According to rVV10, Cl6MgZn2 [C2/m] has a unit-cell volume (Z = 2) of 393.8 Å³ and a volume per atom of 21.88 Å³.
According to r2SCAN+rVV10, K2AuSb [R3m] has a unit-cell volume (hexagonal axes) of 355.8 Å³ and a number of formula units Z of 3.
According to DFT (LDA), AlBa2Zn [Imm2] has a unit-cell volume of 234.2 Å³ and a number of atoms in the cell of 8.
According to EAM (force field), TaW2 [Cmme] has a unit-cell volume of 197.8 Å³ and a number of formula units Z of 4.
According to DFT (LDA), NbPtS4Se2Ta [Cm] has a unit-cell volume (Z = 2) of 338.3 Å³.
According to DFT (r2SCAN), O5TaV [P-1] has a unit-cell volume (Z = 2) of 155.1 Å³ and a volume per atom of 11.08 Å³.
At the DFT (r2SCAN) level, B3Nb [C2/c] shows a unit-cell volume of 276.8 Å³, a number of formula units Z of 8 and a volume per atom of 8.650 Å³.
According to DFT-PBEsol, AgGaSe2 [P3m1] has a unit-cell volume of 99.63 Å³, a number of atoms in the cell of 4 and a volume per atom of 24.91 Å³.
According to DFT-PBEsol, GaInLa [P3m1] has a unit-cell volume (Z = 1) of 77.37 Å³.
At the vdW-DF-cx level, layered perovskite O4Sr2Ti shows a unit-cell volume of 188.6 Å³ and a number of atoms in the cell of 14.
According to DFT-PBEsol, Ba3O9Ti2Zr [P4mm] has a unit-cell volume of 201.0 Å³ and a number of formula units Z of 1.
According to AM05, GaN5Y4 [R-3m] has a unit-cell volume (hexagonal axes, 30 atoms) of 398.7 Å³ and a volume per atom of 13.29 Å³.
According to SevenNet-l3i5 (machine-learned potential), Na2NbVS4 [P-6m2] has a unit-cell volume of 139.7 Å³ and a number of formula units Z of 1.
At the r2SCAN+rVV10 level, AsN2Na [I-42d] shows a unit-cell volume of 197.8 Å³, a number of atoms in the cell of 16 and a volume per atom of 12.36 Å³.
At the DFT (r2SCAN) level, C3Ge3Mo4Ti2 [C2/c] shows a unit-cell volume (Z = 4) of 635.0 Å³.
At the PET-MAD-S 1.6+D3(BJ) (machine-learned potential) level, CaMgS2O8 [R-3] shows a unit-cell volume (hexagonal axes) of 392.3 Å³ and a number of formula units Z of 3.
According to DFT (r2SCAN), BaH6Si [R-3m] has a unit-cell volume (hexagonal axes, 24 atoms) of 258.2 Å³.
According to vdW-DF-cx, CuIr [P4/mmm] has a unit-cell volume of 26.16 Å³ and a number of formula units Z of 1.
At the PET-OMAD-S (machine-learned potential) level, K8SeTe3 [Pm-3m] shows a unit-cell volume (12 atoms) of 506.4 Å³ and a volume per atom of 42.20 Å³.
According to DFT-PBEsol, B2 MnPd [Pm-3m] (remark: not the ground state) has a unit-cell volume of 29.00 Å³ and a number of atoms in the cell of 2.
At the MEAM (force field) level, MnFe2CoNi2 [P4/mmm] shows a unit-cell volume (Z = 1) of 69.14 Å³.
According to hybrid DFT (HSE06), AlO4Sb [Cmm2] has a unit-cell volume of 854.3 Å³, a number of atoms in the cell of 84 and a volume per atom of 10.17 Å³.
According to B3PW91, MgCd2PbSSe3 [Pm] has a unit-cell volume (Z = 1) of 235.1 Å³.
At the DFT (r2SCAN) level, AsAuMg [P63mc] shows a unit-cell volume of 117.1 Å³ and a number of atoms in the cell of 6.
At the PET-MAD-S 1.6 (machine-learned potential) level, AlAs3In2 [I-4m2] shows a unit-cell volume of 317.3 Å³ and a number of atoms in the cell of 12.
At the DFT (r2SCAN) level, Bi2Ca4O9 [P-3c1] shows a unit-cell volume of 433.5 Å³ and a number of atoms in the cell of 30.
At the B3LYP level, CuLaOSe [P4/nmm] shows a unit-cell volume (8 atoms) of 154.2 Å³.
According to PET-OMAD-S (machine-learned potential), AlIn3N6Sc2 [C2/m] has a unit-cell volume (24 atoms) of 273.3 Å³ and a volume per atom of 11.39 Å³.
At the PET-MAD-S 1.6 (machine-learned potential) level, TaAuAg [P4/nmm] shows a unit-cell volume of 105.9 Å³, a number of formula units Z of 2 and a volume per atom of 17.65 Å³.
According to hybrid DFT (HSE06), As2Ga4InP3 [R3m] has a unit-cell volume (hexagonal axes) of 673.1 Å³, a number of formula units Z of 3 and a volume per atom of 22.44 Å³.
According to hybrid DFT (HSE06), AsHfY [P4/nmm] has a unit-cell volume (Z = 2) of 131.8 Å³.
According to DFT (r2SCAN), Ru2Ti3Zn [P4/mmm] has a unit-cell volume of 87.99 Å³ and a number of formula units Z of 1.